Q: What does HSE06 give for interstitial Mn (Mn_i) diffusion in tetragonal SrTiO3 (I4/mcm, tetragonal) (3+ charge state, unpaired electrons: 4)?
A: The migration barrier (in all three dimensions) is 1.59 eV.

Q: What does r2SCAN give for Mg2RuIn (Imm2, orthorhombic)?
A: The mean interband ε2 from 800 to 2500 nm is 10.

Task: estimate the r²SCAN and r²SCAN+rVV10 result for BiS2 (C2/m, monoclinic).
Answer: electronic permittivity 8.90, ionic permittivity 30.4, refractive index 2.98, birefringence 0.640, reflectance below the gap 0.248 and electronic polarisability 13.8 Å³ per formula unit

Q: What does r2SCAN give for the (112) face of LiNi4Cd8 (I4/mmm, tetragonal) (spin-unpolarized)?
A: The surface energy is 1.04 J/m2.